* cubic Co2NbPt (No. 225): DFT-HSE06 (remark: another spin order may be lower) net magnetic moment 3.78 μB per formula unit
* MnTe (Cmc21): B3PW91 net magnetic moment 0.00 μB/formula unit
* tetragonal BaRh4Sc2Sr (No. 123): DFT-r2SCAN net magnetic moment 0.00 μB per formula unit
* Th3HfO8 (P21/c): DFT-r2SCAN magnetic moment 0.00 μB/formula unit
* cubic BeCo2Si (No. 225): DFT-PBEsol net magnetic moment 0.00 μB/formula unit
* triclinic Co7FeIr2 (No. 2): DFT-r2SCAN magnetic moment 17.56 μB per formula unit
* tetragonal MnNi6Ta (No. 123): DFT-PBEsol total magnetic moment 4.31 μB/formula unit
* tetragonal RbSb2Zn2 (No. 139): r2SCAN+rVV10 total magnetization 0.00 μB per formula unit
* Y(OH)Se (P63mc): r2SCAN+D4 total magnetic moment per formula unit 0.00 μB
* LiPuVF6 (P-31c): r2SCAN+U total magnetic moment 0.00 μB/formula unit
* tetragonal Mg4Pd2Sr (No. 136): DFT-r2SCAN total magnetization per formula unit 0.00 μB
* tetragonal MnMoO6Sr2 (No. 87): r2SCAN+U net magnetic moment 0.00 μB per formula unit
* tetragonal MoNTa (No. 129): r2SCAN+rVV10 net moment per formula unit 0.00 μB
* cubic CaCu3O4 (No. 223): DFT-HSE06 magnetic moment per formula unit 0.00 μB
* orthorhombic C2O4SiSr3 (No. 62): DFT-r2SCAN net magnetic moment 0.00 μB per formula unit
* Ca2InTaO6 (P21/c): DFT-PBEsol net moment per formula unit 0.00 μB
* Na2TlInTe4 (I-42m): r2SCAN+rVV10 magnetic moment 0.00 μB per formula unit
* stannite-type CdCu2GeTe4: HSE06+D3 total spin moment 0.00 μB/formula unit
* cubic Ca7Ir2Y (No. 227): DFT-PBE net magnetic moment 0.00 μB/formula unit
* Lu2BeO4 (C2/m): DFT-r2SCAN total spin moment 0.00 μB per formula unit
* trigonal Pd5Tl3 (No. 164): DFT-r2SCAN total magnetic moment 0.00 μB per formula unit
* monoclinic CoF4Ni (No. 14): DFT-r2SCAN total magnetic moment 0.00 μB per formula unit
* tetragonal FeO4SmSr (No. 107): DFT-HSE06 (remark: 4f moments left out) total magnetization 0.00 μB per formula unit
* orthorhombic FeNa2O3 (No. 36): LDA+U total magnetic moment per formula unit 0.00 μB